r²SCAN+rVV10 predicts that MgSb$_{6}$S$_{8}$I$_{4}$ (P$\bar{1}$) has a formation energy of -0.50 eV/atom.

r2SCAN predicts that Ga$_{3}$AgLa$_{3}$Ge$_{2}$ (P$\bar{6}$2m) has a nearest neighbours (Ag–Ga) of 2.81 Å, a nearest neighbours (Ga–Ge) of 2.90 Å and a nearest neighbours (La–Ag) of 3.04 Å.

r2SCAN gives YCsSe$_{2}$ (P$\bar{3}$m1) a lowest optical phonon at the zone centre (negative if imaginary) of 47.19 cm⁻¹, a mean lattice thermal conductivity at 300 K of 2.594 W/(m K), a lattice thermal conductivity across the c axis at 300 K of 3.098 W/(m K), a lattice thermal conductivity along the c axis at 300 K of 1.586 W/(m K) and a mean lattice thermal conductivity at 300 K with a single isotope of each element of 2.610 W/(m K).

r2SCAN predicts that SnK$_{4}$Sb$_{2}$F$_{14}$ (P$\bar{1}$) has a strongest infrared line of 355 cm-1, a strongest infrared line's intensity of 751 km/mol, a total infrared intensity of 4394 km/mol and a highest polar longitudinal frequency of 582 cm-1.

r2SCAN predicts that NiRh4CuIn2 (P4/mmm) has a colour CIELAB (L*) of 81, a colour CIELAB (a*) of 1, a colour CIELAB (b*) of 1 and a colour CIELAB (C*) of 1.

r²SCAN+rVV10 with HSE06 band edges predicts that interstitial Se in In2GeSe (I-42d) (in the growth that favours it most) (remark: further charges may be stable) has a formation energy with Fermi level in mid gap of 2.04 eV.

HSE06 gives ScAgSe$_{2}$ (P$\bar{3}$m1) a formation energy of -1.28 eV/atom.

r²SCAN+rVV10 gives orthorhombic Sr$_{3}$GeO(100) grown on rhombohedral RhF$_{3}$(10$\bar{1}$4) a work of separation of 3.19 J/m² and a shortest distance across of 2.36 Å.

PBEsol predicts that the (010) face of CdPb$_{2}$SSe$_{2}$ (Imm2) (8.9 Å film) has a calculated band gap of 0.74 eV.

HSE06 gives CoLa$_{2}$GeO$_{6}$ (P2$_{1}$/c) an electronic permittivity of 4.43, a refractive index of 2.10, a birefringence of 0.027, a reflectance below the gap of 0.127 and an electronic polarisability of 15.3 Å³ per formula unit.

PBEsol+DMFT at 600 K with a fixed double counting, paramagnetic gives V$_{2}$Li$_{3}$Sb$_{4}$ (P6$_{3}$/mmc) a paramagnet's gap by DMFT of 0.0 eV, a mass enhancement by DMFT of 2.25, an electronic heat capacity coefficient γ by DMFT, per formula unit of 31.4 mJ/(mol K²), an instantaneous local moment by DMFT of 2.369 μB and a lasting local moment by DMFT of 1.42 μB.

r2SCAN gives theta-Ni$_{2}$Si a density of states within about 0.2 eV of the Fermi level of 0.537 states/eV per atom.

WC predicts that TiHf$_{2}$Sb (P4/mmm) has a net magnetic moment of 0.06 μB/atom.

r2SCAN gives Ga$_{2}$MnSeS$_{3}$ (P1) (at 300 K) a frequency below which heat is carried in 100 nm grains (50%) of 54 cm-1 and a frequency below which heat is carried in 100 nm grains (90%) of 97 cm-1.

r2SCAN predicts that the (100) face of tetracalcium phosphate (Ca$_{4}$O$_{9}$P$_{2}$) (terminated by Ca (out of CaO), with Ca, O (out of CaO), 2 O and O beneath) has a surface energy of 0.91 J/m2.

r²SCAN+rVV10 predicts that Sn$_{3}$CaSe$_{4}$ (Cmmm) has an interband ε2 (0.5 eV) of 5.4, an interband ε2 (0.75 eV) of 6.0, an interband ε2 (1 eV) of 7.4, an interband ε2 (1.25 eV) of 9.9, an interband ε2 (1.5 eV) of 14 and an interband ε2 (2 eV) of 16.

PBEsol gives V$_{2}$MgS$_{6}$ (C2/m) (remark: doubtful) a static dielectric constant of 18.4.

r²SCAN+rVV10 predicts that Pm-3m LaMg(110) on R3m InSe(0001), fit 2 has a shortest distance across of 2.46 Å and an interface dipole of -1.85 eV.

GW (G0W0 from HSE06) gives MgZnSe2 (P-4m2) (+2.25% shear strain between [100] and [001]) a calculated band gap of 3.52 eV.

rev-vdW-DF2 gives AlB4As3P2 (Fmm2) a volume of 19.3 Å³/atom.

r2SCAN predicts that SnPd$_{2}$La$_{2}$ (Immm) has an elastic constant (C44) of 15.8 GPa, an elastic constant (C55) of 29.5 GPa and an elastic constant (C66) of 36.7 GPa.

r2SCAN predicts that CrMo$_{3}$ (Fm$\bar{3}$m) has a unscreened plasma energy of free electrons of 5.52 eV, a lowest plasmon of 11.05 eV, a sunlight absorbed by an opaque piece of 35 %, a daylight through a 10 nm film of 12 % and a mean interband ε2 from 800 to 2500 nm of 57.

r2SCAN gives amorphous W46Ta29N15Co10 (remark: a learned potential made the glass) a harmonic heat capacity (500 K) of 0.165 J/(g K) and a harmonic heat capacity (600 K) of 0.167 J/(g K).

r2SCAN predicts that CePt2Al2 (P4/nmm) has a sizes of spin moments (with spin-orbit coupling, Ce) of 0.90 μB.

r²SCAN+rVV10 with HSE06 band edges predicts that Ge$_\text{As}$ in AlK$_{3}$As$_{2}$ (P$\bar{1}$) (site 2i at 0.3 0.66 0.81, in the growth that favours it most) (remark: further charges may be stable) has a formation energy with Fermi level in mid gap of 0.70 eV.

PET-OMat-S (machine-learned potential) gives WV$_{2}$ (I4/mmm) an elastic constant C44 of 26.77 GPa, a Poisson's ratio (Hill average) of 0.406, a longitudinal speed of sound in a polycrystal of 4.859 km/s, a transverse speed of sound in a polycrystal of 1.929 km/s and an elastic Debye temperature of 268.1 K.

r2SCAN gives the CuS$_{2}$/AlN(0001) metal-semiconductor junction an interface energy of 1.19 J/m².

r2SCAN predicts that InScBi$_{2}$O$_{6}$ (R3) has an electrons per atom (filled shells, Bi 6s) of 1.7, a band centre from the valence band top (filled shells, Bi 6s) of -8.13 eV, an electrons per atom (filled shells, Bi 6p) of 1.3, a band centre from the valence band top (filled shells, Bi 6p) of -3.34 eV, an electrons per atom (filled shells, Sc 3d) of 1.2 and a band centre from the valence band top (filled shells, Sc 3d) of -2.69 eV.

r²SCAN+rVV10 gives HfBi$_{2}$S$_{5}$ (Cmcm) an electron density of states mass of 1.5 m_e, an effective density of conduction states at 300 K of 4.5e+19 per cm³, a distance to the next conduction band of 0.00 eV, a hole mass of 0.68 m_e, a hole density of states mass of 1.9 m_e and an effective density of valence states at 300 K of 6.6e+19 per cm³.

r2SCAN predicts that GaHf$_{4}$AsN$_{2}$ (P$\bar{6}$m2) has a volume of 15.3 Å³/atom.

PET-OMat-S (machine-learned potential) gives Ag$_{2}$SbAlTe$_{4}$ (I$\bar{4}$) (remark: without LO-TO splitting) a highest zone-center phonon frequency of 276 cm-1.

r2SCAN predicts that CoAl2 (Fd-3m) has a shear modulus of 83.2 GPa, a Young's modulus of 209 GPa, a Poisson ratio of 0.26, a density of 4.79 g/cm³, a hydrostatic bulk modulus of 144 GPa and a universal anisotropy index of 0.17.